First-principles data

* SrCu9Al4 in I4/mcm: DFT (r2SCAN) principal component of the electric field gradient at the strontium site -0.31 ×10²¹ V/m², η of the EFG at Sr 0.00, abs(C_Q) for Sr 2.29 MHz, highest nuclear quadrupole resonance frequency of strontium 0.382 MHz, principal component of the electric field gradient at the aluminum site -1.43 ×10²¹ V/m², η of the EFG at Al 0.03